Calculated properties

LaPt2Cd2 (space group No. 139) by MACE-MPA-0 (machine-learned potential) → volume of the unit cell 225.8 Å³, number of formula units Z 2
Ge4SnC3 (space group No. 156) by PBE → volume of the unit cell (Z = 1) 129.4 Å³
Zr2NiSi2 (space group Immm) by HSE06 → volume of the unit cell (Z = 2) 158.5 Å³, volume per atom 15.85 Å³
Nb4Ni4Si7 (space group No. 139) by PBE → volume of the unit cell 801.6 Å³, number of formula units Z 4
GaV2O4 (space group I41md) by r2SCAN+U → volume of the unit cell (28 atoms) 293.7 Å³
bismuth(III) selenide (space group No. 62) by PBE+D3(BJ) → volume of the unit cell (Z = 4) 549.0 Å³
Ti2Ge (space group No. 129) by PBEsol → volume of the unit cell 94.91 Å³, number of atoms in the cell 6
TlAsO3 (space group No. 148) by r2SCAN+rVV10 → volume of the unit cell (hexagonal axes) 468.9 Å³, number of formula units Z 6